At the r2SCAN level, MgHgS₂ (P3m1) shows an elastic constant (C11) of 82.7 GPa, an elastic constant (C12) of 50.3 GPa, an elastic constant (C13) of 42.2 GPa, an elastic constant (C33) of 94.1 GPa, an elastic constant (C44) of 14.3 GPa and an elastic constant (C14) of -0.1 GPa. At the r2SCAN+rVV10 level, a (101̄2) slab of LiBaSb (P6₃/mmc) (terminated by LiSb over 2 Ba) shows a surface energy of 0.7 J/m2.